Calculated properties

hybrid DFT (HSE06) predicts that AlPO4 [P21] (-2.4% biaxial strain in the (001) plane) has a theoretical band gap of 7.44 eV. Experiment gives unstrained AlPO4 (phase not stated) an optical gap of 8.1 eV.
HSE06, with r2SCAN's spin-orbit correction gives K$_{5}$Te$_{3}$ [I4/m] (wavelength: 850, thickness: 1500, diameter: 30, bias: 3, gap: HSE06, bands: hse06, hole mobility: 1.5) (remark: with an input set by hand) a theoretical band gap in the photodiode of 0.80 eV.